Calculated properties

crystal	symmetry	case	functional	remark	result
CsBeScTe3	Cmcm	-	r2SCAN	-	r²SCAN energy gap without spin-orbit interaction 1.20 eV
LaIrO4	P21/c	(001) surface	r2SCAN	-	workfunction 4.2 eV
SrCa2Se3	Immm	-	r2SCAN	-	highest Gamma-point phonon wavenumber of the calculated cell 230.4 cm⁻¹
zincblende Si0.5Ge0.5	F-43m	nearest-neighbor V(Ge)–B(Si) pair, ordered alloy structure	HSE06	B_Si–v_Ge(+1) can rearrange into a lower defect; B_Si–v_Ge(0) can rearrange into a lower defect; at or just beyond a band edge in HSE06	donor level (1+/0) above E_v 0.01 eV; donor level (1+/0) below E_c 1.09 eV
HfAs2O7	C2/c	-	r2SCAN	-	formation energy relative to the convex hull 5 meV atom⁻¹; cohesive energy of the solid 5.27 eV atom⁻¹; calculated density 5.21 g/cc; formation energy per atom including spin-orbit coupling -2.069 eV atom⁻¹
NaTlGa2Cl8	R-3	-	r2SCAN+rVV10	-	effective mass of electrons 1.10 m₀
ScRh2Zn	P4/mmm	-	r2SCAN	-	volume-normalized absorption cross section of a small nanosphere in water (400–700 nm) 17 μm²/μm³; volume-normalized absorption cross section of a small nanosphere in water (700–1350 nm) 6.3 μm²/μm³
HgBeSe2	I-42d	-	r2SCAN	signs depend on the cell's orientation	piezo constant e14 0.23 C m⁻²; piezo constant e36 -0.07 C m⁻²
Cu2GaBSe4	I-4	-	HSE06	-	theoretical bandgap 2.1 eV
CsYbP2O7	P21/c	-	r2SCAN	-	shortest P–O bond length 1.50 Å; shortest Yb–O bond length 2.18 Å; shortest Cs–O bond length 3.08 Å
Sc6Pd5Ge	P2/m	-	r2SCAN	-	occupation n_3d per Sc atom 1.7; barycentre of the filled part of the Sc 3d band referenced to the Fermi energy -2.38 eV; occupation n_4d per Pd atom 9.3; barycentre of the filled part of the Pd 4d band referenced to the Fermi energy -3.61 eV; occupation n_4s per Ge atom 1.5; barycentre of the filled part of the Ge 4s band referenced to the Fermi energy -8.83 eV
CuSiF6	P-1	-	HSE06	-	theoretical bandgap 4.8 eV